DFT results

When body-centered cubic Ag is calculated with revPBE, the unit cell volume is 37.53 Å³ and the number of atoms in the cell is 2.
We ran r2SCAN on MnAl2 [C2/c] and found that its conventional cell volume is 169.4 Å³ and its number of formula units Z is 4.